Computed values

PET-OMat-S (machine-learned potential) run on orthorhombic FeBi (space group Cmcm, No. 63) (remark: not the ground state; doubtful: it relaxed to a cell whose proportions differ from the given one's by over 8%) finished: unit cell volume = 166.6 Å³, number of atoms in the cell = 8
DFT-r2SCAN run on Mg3ZnS4 (space group Cmmm) finished: unit cell volume = 275.1 Å³, number of formula units Z = 2
MACE-MPA-0 (machine-learned potential) run on rhombohedral magnesium zirconate (space group R-3, No. 148) finished: unit cell volume (hexagonal axes) = 362.3 Å³, number of atoms in the cell = 30, volume per atom = 12.08 Å³
DFT-PBE run on 2H-copper indium oxide finished: unit cell volume = 114.2 Å³, number of formula units Z = 2
DFT-r2SCAN run on cubic LiAgAl2 (space group Fm-3m, No. 225) finished: unit cell volume (Z = 4) = 247.5 Å³
DFT-PBE run on B2 AuLu (space group Pm-3m) finished: unit cell volume (2 atoms) = 44.22 Å³, volume per atom = 22.11 Å³
DFT-r2SCAN run on tetragonal MnFeIr4Al2 (space group P4/mmm, No. 123) finished: unit cell volume = 109.1 Å³, number of atoms in the cell = 8
DFT-PBEsol run on cubic Ti3Ru (space group Fm-3m, No. 225) finished: unit cell volume = 240.6 Å³, number of formula units Z = 4
DFT-r2SCAN run on KNaO (space group P4/nmm) finished: unit cell volume = 96.88 Å³, number of atoms in the cell = 6
DFT-PBEsol run on tetragonal Ca4Zn2N2BiSb (space group I4/mmm, No. 139) finished: unit cell volume = 397.2 Å³, number of formula units Z = 2, volume per atom = 19.86 Å³
PET-OMat-S (machine-learned potential) run on hexagonal Ca3Au2AgIn3 (space group P-62m, No. 189) finished: unit cell volume = 220.9 Å³, number of formula units Z = 1
r²SCAN+rVV10 run on tetragonal Tl2AlF5 (space group P4/mmm, No. 123) finished: unit cell volume (Z = 1) = 141.3 Å³
DFT-r2SCAN run on Pa3Si (space group Pm-3m) finished: unit cell volume = 87.60 Å³, number of atoms in the cell = 4
SevenNet-0 (machine-learned potential) run on tetragonal Fe4GaAl5 (space group P4/mmm, No. 123) (remark: doubtful: it relaxed to a cell whose proportions differ from the given one's by over 8%) finished: unit cell volume (10 atoms) = 126.9 Å³
DFT-r2SCAN run on orthorhombic ZnAl2GeN4 (space group Pmn2_1, No. 31) finished: unit cell volume (16 atoms) = 174.4 Å³
DFT (LDA) run on orthorhombic Zn3Ag (space group Cmmm, No. 65) finished: unit cell volume (Z = 2) = 112.7 Å³
DFT-HSE06 run on chalcopyrite MgSiP2 (space group I-42d) finished: unit cell volume (16 atoms) = 331.6 Å³, volume per atom = 20.73 Å³
HSE06+D3 run on monoclinic SiSeS (space group P2/m, No. 10) finished: unit cell volume (Z = 2) = 120.1 Å³
MS2 run on hexagonal SrRu2Ga3 (space group P6/mmm, No. 191) finished: unit cell volume (6 atoms) = 108.7 Å³, volume per atom = 18.11 Å³
DFT-r2SCAN run on monoclinic LaInTi2Sb2O12 (space group P2/c, No. 13) finished: unit cell volume (36 atoms) = 453.6 Å³, volume per atom = 12.60 Å³
DFT (LDA) run on AgAlSe2 (space group P-4m2) finished: unit cell volume (Z = 1) = 95.20 Å³
r²SCAN+U+rVV10 run on α-vanadium pentoxide finished: unit cell volume (14 atoms) = 172.9 Å³, volume per atom = 12.35 Å³
DFT-r2SCAN run on monoclinic YScNb2O8 (space group P2, No. 3) finished: unit cell volume (Z = 1) = 144.3 Å³
PET-OMat-S (machine-learned potential) run on rhombohedral silver chromium diselenide (space group R3m, No. 160) finished: unit cell volume (hexagonal axes) = 258.8 Å³, number of atoms in the cell = 12
GFN1-xTB (tight binding) run on In3P2As (space group Imm2) finished: unit cell volume = 324.2 Å³, number of formula units Z = 2, volume per atom = 27.02 Å³
PET-MAD-S 1.6 (machine-learned potential) run on zinc-blende mercury sulfide finished: unit cell volume = 209.2 Å³, number of atoms in the cell = 8
PET-MAD-S 1.6 (machine-learned potential) run on orthorhombic Mg2ZrO4 (space group Imma, No. 74) finished: unit cell volume = 331.4 Å³, number of formula units Z = 4
PET-OMat-S (machine-learned potential) run on monoclinic YSc2N3 (space group C2/m, No. 12) finished: unit cell volume (24 atoms) = 302.6 Å³, volume per atom = 12.61 Å³
DFT-PBE run on rhombohedral K4HgP2 (space group R-3m, No. 166) finished: unit cell volume (hexagonal axes, Z = 3) = 764.6 Å³, volume per atom = 36.41 Å³
WC run on cubic HfAuIn (space group F-43m, No. 216) finished: unit cell volume (12 atoms) = 262.1 Å³, volume per atom = 21.84 Å³
DFT-PBEsol run on tetragonal Cr3Hf4 (space group I4/mmm, No. 139) finished: unit cell volume (Z = 2) = 233.4 Å³
rev-vdW-DF2 run on orthorhombic selenium monoxide (space group Ama2, No. 40) finished: unit cell volume = 139.2 Å³, number of formula units Z = 4